Simulation summary

[r²SCAN+rVV10] cubic BAs (F-43m): formation energy from the elements = -0.12 eV/atom
[HSE06] AlSi4As (P3m1): calculated bandgap = 1.29 eV
[r2SCAN] Cu2O3 (R-3c): copper electric field gradient (Vzz) = -0.40 ×10²¹ V/m², copper electric field gradient (EFG) asymmetry parameter = 0.00, magnitude of the Cu quadrupole coupling constant = 2.13 MHz, highest Cu NQR frequency = 1.06 MHz, oxygen electric field gradient (Vzz) = -8.07 ×10²¹ V/m², oxygen electric field gradient (EFG) asymmetry parameter = 0.54
[r2SCAN] SrRh₂InSi (P4/nmm): rigidity modulus = 44.9 GPa, elastic modulus = 119 GPa, Poisson ratio = 0.33, volumetric mass density = 7.46 g/cc, inverse volume compressibility = 115 GPa, A^U = 0.11
[r²SCAN shifted to the HSE06 gap] Tb3ONSe2 (C2/m): refractive index at 589 nm for light polarized at 40° to a = 2.52, n at 589 nm along the indicatrix axis 48° from the crystallographic c axis = 2.59, refractive index along the b axis at 589 nm = 2.61
[HSE06] Ag₆TiF₁₂ (R3̄): calculated bandgap = 0.00 eV
[PBEsol] MgIr₂(202̄3) surface (P6₃/mmc): surface formation energy = 2.11 J/m^2
[r2SCAN] CaGa₂Al₂ (I4/mmm): calcium electric field gradient (Vzz) = 0.69 ×10²¹ V/m², calcium electric field gradient (EFG) asymmetry parameter = 0.00, magnitude of the Ca quadrupole coupling constant = 0.679 MHz, highest Ca NQR frequency = 0.146 MHz, gallium electric field gradient (Vzz) = 0.22 ×10²¹ V/m², gallium electric field gradient (EFG) asymmetry parameter = 0.00
[r2SCAN] Ag₃InGa₂O₆ (C2/m): calculated bandgap = 0.94 eV
[r²SCAN+rVV10] CsCl-type yttrium monoantimonide (Pm3̄m): formation energy from the elements = -0.97 eV/atom; vs experimental value: YSb (NaCl type, Fm-3m): formation enthalpy -1.08 eV/atom
[r²SCAN shifted to the HSE06 gap] Sr₂VN₃ (Cmce): index of refraction for a-polarized light (589 nm) = 2.76, refractive index along the b axis at 589 nm = 2.66, refractive index for 589 nm light polarised parallel to the c-axis = 2.71
[r2SCAN] RhZn₂In (I4/mmm): average interband ε₂ between 800 and 2500 nm = 20